DFT results

compound  symmetry  theory  result  observed
rocksalt BrLi  -  PET-OMAD-S (machine-learned potential)  average linear thermal expansion coefficient at 300 K 38.66 ppm/°C; average Grüneisen parameter at 300 K 1.747; Cp at 300 K 49.98 J/(mol K); entropy S at T = 298.15 K 72.44 J/(mol K)  linear thermal expansion coefficient 49.8 10⁻⁶/K (293 K), Grüneisen parameter 1.94 (NaCl structure, from thermal data), heat capacity 49.8 J/(mol K) (298 K), standard entropy 74.06 J/(mol K) (298 K)
monoclinic IrMnSi2  C2/m  PBEsol+DMFT  Sommerfeld constant 1.108 mJ/(mol K²)  -